Computed values

MACE-MPA-0 (machine-learned potential) run on Pd4Cu (space group I4/m, no. 87) finished: volume of the conventional unit cell (10 atoms) = 148.9 Å³, volume per atom = 14.89 Å³
r2SCAN meta-GGA run on CaHfRu6B4 (space group Pmmm, no. 47) finished: conventional cell volume (Z = 1) = 153.8 Å³
r2SCAN meta-GGA run on rock-salt cadmium sulfide (space group Fm-3m, no. 225) finished: volume of the conventional unit cell (8 atoms) = 163.1 Å³
mBEEF run on vacancy-ordered double perovskite Cs2SnBr6 (space group Fm-3m) finished: cell volume V (Z = 4) = 1399 Å³, volume per atom = 38.85 Å³
DFT (PBEsol) run on cobalt sulfarsenide (space group Pmn21, no. 31) finished: cell volume V (Z = 2) = 85.55 Å³
r2SCAN+rVV10 run on Sr2PtGaGe2 (space group P3m1, no. 156) finished: unit cell volume = 145.9 Å³, number of formula units Z = 1
r2SCAN+D3(BJ) run on GaAlN2 (space group P-3m1, no. 164) finished: unit cell volume = 83.00 Å³, number of atoms in the cell = 8
r2SCAN meta-GGA run on TlBaLaSi3O9 (space group P-1, no. 2) finished: unit cell volume (Z = 2) = 456.0 Å³
r2SCAN meta-GGA run on NaAl2Ge2 (space group P-3m1, no. 164) finished: unit cell volume (5 atoms) = 110.2 Å³
N12 run on Ba4Co4SiGe3 (space group I4mm, no. 107) finished: cell volume V = 614.1 Å³, number of formula units Z = 2, volume per atom = 25.59 Å³
r2SCAN meta-GGA run on AlGaAsSb (space group Pm, no. 6) finished: cell volume V (8 atoms) = 207.9 Å³, volume per atom = 25.99 Å³
HSE06 hybrid DFT run on NaGdSiS4 (space group Pnma, no. 62) finished: cell volume V (28 atoms) = 682.1 Å³
r2SCAN meta-GGA run on Tl2Pd3(P2O7)2 (space group Imma, no. 74) finished: cell volume = 1416 Å³, number of atoms in the cell = 92
r2SCAN+U run on lithium cuprate (space group Immm, no. 71) finished: unit cell volume (Z = 2) = 97.00 Å³, volume per atom = 9.700 Å³
r2SCAN meta-GGA run on Mg3PCl3 (space group Pm, no. 6) finished: unit cell volume = 191.2 Å³, number of atoms in the cell = 7, volume per atom = 27.32 Å³
r2SCAN+SOC run on Ti2ZrRuN4 (space group P-6m2, no. 187) finished: volume of the conventional unit cell (Z = 1) = 83.96 Å³